{"formula": "delta-Ni2Si", "xc": "r2SCAN", "net magnetic moment [μB/formula unit]": 0.00}
{"formula": "Gd2InOSc", "sg": "P4/mmm", "xc": "PBEsol+U", "remark": "not the ground state", "net magnetic moment [μB per formula unit]": 14.80}